Computed values

LaIO4 [Pc] was studied in r²SCAN+D4, where its frequency of the softest optical mode at the Brillouin-zone center equals 46 cm-1, its maximum phonon frequency ω_max at Γ (with NAC) equals 818 cm-1 and its lowest principal value of static ε_r equals 13.48. Within r²SCAN+rVV10, LiGeBr3 [R-3] is found to have a frequency of the softest optical mode at the Brillouin-zone center of 50 cm-1, a maximum phonon frequency ω_max at Γ (with NAC) of 290 cm-1 and a mean infrared-active phonon frequency of 115 cm-1.